Computed values

r2SCAN meta-GGA run on NaCaPO4 (space group Pnma) finished: magnetic moment = 0.00 μB per formula unit
r2SCAN meta-GGA run on monoclinic Mo₂TcSe₃ (space group P2₁/m) finished: magnetic moment = 0.00 μB per formula unit
r2SCAN meta-GGA run on orthorhombic TiNiGe (space group Pnma) finished: magnetic moment = 0.00 μB per formula unit
r2SCAN meta-GGA run on cubic FeCoIr₂ (space group Fm-3m) finished: magnetic moment = 7.57 μB per formula unit
r2SCAN meta-GGA run on Ba6Y6RhPd24Zn8 (space group Amm2) finished: magnetic moment = 0.00 μB per formula unit
LAK run on trigonal CsMoSO₆ (space group P312) (remark: another spin order may be lower) finished: magnetic moment = 1.00 μB per formula unit
HSEsol run on orthorhombic CsAgBr₂ (space group Cmcm) finished: magnetic moment = 0.00 μB per formula unit
r²SCAN+U run on cotunnite-type MnF2 (space group Pnma) finished: magnetic moment = 0.00 μB per formula unit
GGA-PBEsol run on Fe3Sn (space group Fm-3m) finished: magnetic moment = 6.13 μB per formula unit
r2SCAN meta-GGA run on tetragonal FeCo₂Ni₉ (space group P4/mmm) finished: magnetic moment = 13.68 μB per formula unit
BEEF-vdW run on orthorhombic beryllium silicon nitride (space group Pna2₁) finished: magnetic moment = 0.00 μB per formula unit
r2SCAN meta-GGA run on orthorhombic LuSbO₃ (space group Pnma) finished: magnetic moment = 0.00 μB per formula unit
r2SCAN meta-GGA run on rhombohedral NiPt₃ (space group R-3m) finished: magnetic moment = 0.00 μB per formula unit
r2SCAN meta-GGA run on tetragonal Pd₁₅Tl₃Bi₂ (space group P4/mmm) finished: magnetic moment = 0.00 μB per formula unit
r²SCAN+U run on rhombohedral Rb₂HgNpBr₆ (space group R3) finished: magnetic moment = 3.0 μB per formula unit
GGA-PBE run on orthorhombic CsCuS₂ (space group Cmcm) finished: magnetic moment = 0.00 μB per formula unit
HSE06 hybrid DFT run on CsK2OsO4 (space group I-4m2) (remark: other calculations of this phase find no net moment) finished: magnetic moment = 1.00 μB per formula unit
PBEsol+SOC run on tetragonal CrPt₆Tl (space group P4/mmm) (remark: another spin order may be lower) finished: magnetic moment = 2.26 μB per formula unit
r²SCAN+rVV10 run on tetragonal Sn₂GeAs₄ (space group P-42m) finished: magnetic moment = 0.00 μB per formula unit
DFT-LDA run on orthorhombic Sc₆Ti₂O₁₃ (space group Amm2) finished: magnetic moment = 0.00 μB per formula unit
r2SCAN meta-GGA run on Ta3PdGa2C (space group Fd-3m) finished: magnetic moment = 0.00 μB per formula unit
r2SCAN meta-GGA run on cubic K₃SbS₃ (potassium thioantimonite) (space group P2₁3) finished: magnetic moment = 0.00 μB per formula unit
r²SCAN+rVV10 run on delafossite CuScO2 (space group R-3m) finished: magnetic moment = 0.00 μB per formula unit
r2SCAN meta-GGA run on tetragonal InO (indium monoxide) (space group I4/mmm) finished: magnetic moment = 0.00 μB per formula unit